Crystal; Symmetry; Theory; Volume of the conventional unit cell (12 atoms) [Å³]
CrCu5; Cmmm; PET-OMat-S (machine-learned potential); 147.5